r2SCAN with spin-orbit coupling predicts that hexagonal GeSb4Te7 has a signed inversion gap at the r2SCAN level (positive if normal, negative if inverted) of 0.01 eV.